Calculations on NaHfCl14 in P1 with r2SCAN+rVV10 shifted to the HSE06 gap yield an ideal PCE at 0.5 μm absorber thickness (direct transitions only) of 28.4 %.